First-principles data

Ag2CdSiTe3Se (Cm)
functional: r2SCAN+rVV10
shear elastic modulus: 14 GPa
Young's modulus E: 38 GPa

BaPt2In5 (Immm)
functional: r2SCAN meta-GGA
shear elastic modulus: 33.9 GPa
Young's modulus E: 87.3 GPa
Poisson's ratio: 0.29
mass per unit volume: 9.34 g cm⁻³
inverse volume compressibility: 66.4 GPa
universal anisotropy index (5G_V/GR + KV/KR − 6): 0.21

TlB3O5 (C2/c)
functional: r2SCAN meta-GGA
shear elastic modulus: 45.0 GPa
Young's modulus E: 111 GPa
Poisson's ratio: 0.23
mass per unit volume: 5.37 g cm⁻³
inverse volume compressibility: 51.7 GPa
universal anisotropy index (5G_V/GR + KV/KR − 6): 5.6

Hf2Pt2GaSb (I-42d)
functional: r2SCAN meta-GGA
shear elastic modulus: 67.4 GPa
Young's modulus E: 176 GPa
Poisson's ratio: 0.31
mass per unit volume: 12.7 g cm⁻³
inverse volume compressibility: 153 GPa
universal anisotropy index (5G_V/GR + KV/KR − 6): 0.22

C5H10N2O6 (P21)
functional: r2SCAN+rVV10
shear elastic modulus: 4.5 GPa
Young's modulus E: 12.3 GPa
Poisson's ratio: 0.37
mass per unit volume: 1.64 g cm⁻³
inverse volume compressibility: 15.8 GPa
universal anisotropy index (5G_V/GR + KV/KR − 6): 7.7

Mg8Ni2Pt (C2/m)
functional: r2SCAN meta-GGA
shear elastic modulus: 23.8 GPa
Young's modulus E: 62.3 GPa
Poisson's ratio: 0.31
mass per unit volume: 4.32 g cm⁻³
inverse volume compressibility: 48.8 GPa
universal anisotropy index (5G_V/GR + KV/KR − 6): 2.5

CaAg8Zn4 (I4/mmm)
functional: r2SCAN meta-GGA
shear elastic modulus: 26.9 GPa
Young's modulus E: 73.4 GPa
Poisson's ratio: 0.37
mass per unit volume: 8.55 g cm⁻³
inverse volume compressibility: 90.9 GPa
universal anisotropy index (5G_V/GR + KV/KR − 6): 0.51

Na2TiOS2 (P21/c)
functional: r2SCAN+rVV10
shear elastic modulus: 18 GPa
Young's modulus E: 46 GPa